hexagonal zinc tungsten nitride ZnWN2 in P6_3/mmc was studied in r2SCAN, where its magnetization M equals 0.00 μ_B/atom. Within HSEsol, RbBa2SiO4F in I4/mcm is found to have a magnetization M of 0.00 μ_B/atom. Within r2SCAN, double perovskite Sr2ScReO6 is found to have a magnetization M of 0.00 μ_B/atom. monoclinic MnFeSbO6 in P2_1/c was studied in r²SCAN+U, where its magnetization M equals 0.00 μ_B/atom.